{"formula": "monoclinic Hg2ZnTe3", "sg": "Cc, No. 9", "case": "electrons as charge carriers", "xc": "r2SCAN + spin-orbit coupling", "remark": "The undoped crystal's own electrons and holes change the coefficient by 10 μV/K or more up to 10¹⁸ per cm³ at 600 K and up to 10¹⁹ at 900 K, and the second set's often at heavier doping and lower temperature too. Those values hang on the gap, and on giving electrons and holes the same relaxation time. r2SCAN usually makes a gap too narrow. HSE06 gives these bands a gap of 0.38 eV", "thermopower S with 1e+18 carriers/cm³ at 600 K [μV K⁻¹]": -83, "thermopower S with 1e+19 carriers/cm³ at 600 K [μV K⁻¹]": -76}
{"formula": "orthorhombic TiSn3O8", "sg": "Immm, No. 71", "case": "hydrogen at an interstitial site (H_i), in the growth regime where the defect forms most readily", "xc": "r2SCAN with HSE06 band edges", "remark": "further charges may be stable", "midgap formation energy [eV]": -0.11}
{"formula": "tetragonal LaCoP2", "sg": "P4/nmm, No. 129", "xc": "HSE06", "max. abs. magnetic moment per Co atom (within atomic spheres) [μ_B]": 0.77}
{"formula": "orthorhombic AgSn5", "sg": "Cmmm, No. 65", "xc": "r²SCAN", "absorption cross section per unit volume of a small sphere in water from 400 to 700 nm [μm²/μm³]": 5.9, "absorption cross section per unit volume of a small sphere in water from 700 to 1350 nm [μm²/μm³]": 1.6}
{"formula": "orthorhombic Y2Zn5Ga3", "sg": "Ibam, No. 72", "xc": "r²SCAN", "principal EFG component V_zz at the Y site [×10²¹ V/m²]": 4.12, "Y quadrupolar asymmetry parameter η_Q": 0.08}
{"formula": "cubic TaV4W", "sg": "F-43m, No. 216", "xc": "r²SCAN", "stiffness matrix element C11 [GPa]": 360, "stiffness matrix element C12 [GPa]": 170, "stiffness matrix element C44 [GPa]": 94.4}
{"formula": "orthorhombic ordered Mg0.5Zn0.5Se", "sg": "Pmn2_1, No. 31", "case": "zinc on the selenium site (Zn_Se), Wyckoff site 2a, (x, y, z) = (0, 0.43, 0.13), atomic chemical potentials minimizing the defect formation energy", "xc": "r2SCAN+rVV10 with HSE06 band edges", "formation energy (charge +2, Fermi level at VBM) [eV]": -0.15, "formation energy (charge +1, Fermi level at VBM) [eV]": 1.25, "formation energy (charge 0, Fermi level at VBM) [eV]": 3.09, "formation energy (charge -1, Fermi level at VBM) [eV]": 5.51, "formation energy (charge -2, Fermi level at VBM) [eV]": 8.57}
{"formula": "monoclinic SrAg2RhF8", "sg": "P2/m, No. 10", "xc": "r²SCAN", "average on-site force constant of Ag [N/m]": 82, "average on-site force constant of Sr [N/m]": 100, "average on-site force constant of Rh [N/m]": 619, "average on-site force constant of F [N/m]": 105}
{"formula": "γ-trititanium pentaoxide", "case": "nitrogen replacing oxygen (N_O) (site 1 of 3), 1 in every 20 substituted", "xc": "GFN1-xTB (tight binding)", "N(E) within ~0.4 eV of E_F [states/eV per atom]": 1.308}
{"formula": "tetragonal Hf2MnRu", "sg": "P4/mmm, No. 123", "xc": "r2SCAN + spin-orbit coupling", "μ₀M_spin [T]": 0.31}
{"formula": "Rb2Ni(SO4)2·6H2O Tutton salt", "xc": "r2SCAN+U shifted to the HSE06 gap", "RI (long-wavelength limit)": 1.51, "ε_∞": 2.28, "index of refraction at 589 nm": 1.52, "birefringence Δn at long wavelengths": 0.011, "birefringence at 589 nm": 0.011, "Abbe number V_d": 84, "experiment": "refractive index = 1.4895 (Tutton's salt, at 589 nm, least principal value), size of the birefringence = 0.0157 (monoclinic Tutton's salt, single crystal, at 589 nm)"}
{"formula": "tetragonal SrNi2Ge2", "sg": "I4/mmm, No. 139", "xc": "r²SCAN", "plasma frequency ω_p [eV]": 5.2, "RMS Fermi speed [×10⁶ m/s]": 0.54, "ω_log [meV]": 8.0, "ħω̄_2 [meV]": 12, "λ⟨ω²⟩ [meV²]": 120, "phonon energy at which the cumulative electron-phonon coupling λ(ω) reaches half its total [meV]": 7.1}